DFT results

With r2SCAN, we obtain for Y6O8(O2) in P21/c a magnetic moment of 0.00 μB/formula unit.
With PBEsol, we obtain for MgLa2FeSe5S in P1 (remark: another spin order may be lower) a total spin moment per formula unit of 1.47 μB.
With PBEsol, we obtain for vanadium nickel phosphide (VNiP) in F-43m (remark: another spin order may be lower) a total magnetic moment per formula unit of 1.74 μB.
With HSE06, we obtain for Ag2MgHf3Se8 in R-3m a magnetic moment of 0.00 μB per formula unit.
With r2SCAN, we obtain for KCoPbO4 in Pnma a total magnetic moment of 0.00 μB/formula unit.
Calculations on nickel aluminum germanide (NiAlGe) in F-43m with PBEsol yield a total magnetic moment of 0.00 μB per formula unit.
Calculations on iridium aluminum silicide (Ir19Al17Si25) in Imm2 with r2SCAN yield a net magnetic moment of 0.00 μB/formula unit.
With r2SCAN, we obtain for sodium thallium sulfide (Na5TlS4) in Pmn21 a total magnetic moment of 0.00 μB/formula unit.
Calculations on the Th-Ru-Pd-Pb compound Th2RuPdPb in Pmc21 with PBEsol yield a magnetic moment per formula unit of 0.00 μB.
With r2SCANh, we obtain for lanthanum gallium oxide (La2Ga4O9) in Pnma a total spin moment of 0.00 μB per formula unit.
With r2SCAN, we obtain for FeInPb in Ima2 (remark: another spin order may be lower) a total spin moment of 2.51 μB per formula unit.
Calculations on Ti2InB2 in P-6m2 with r2SCAN yield a total spin moment per formula unit of 0.00 μB.
With TM, we obtain for SrCaFeGeO6 in I-4m2 (remark: another spin order may be lower) a total spin moment of 4.00 μB/formula unit.
Calculations on W2Si2AsP5 in P3m1 with rev-vdW-DF2 yield a net moment of 0.00 μB/formula unit.
Calculations on CoTiCl6 in R-3 with HSE06 (remark: another spin order may be lower) yield a net magnetic moment of 3.00 μB per formula unit.
Calculations on iron nickel phosphide (Fe2NiP) in I-4 with PBE yield a magnetic moment per formula unit of 3.74 μB.